First-principles data

| formula | symmetry | method | result |
|---|---|---|---|
| La2ZrO5 | Pnma | r²SCAN | density 5.65 g/cm³; energy above competing phases 23 meV/atom; cohesive energy 7.21 eV/atom |
| IrIn5 | I4/mcm | GGA-PBEsol | density 9.60 g/cm³; energy above competing phases 28 meV/atom; states at Fermi level 0.46 per eV per atom |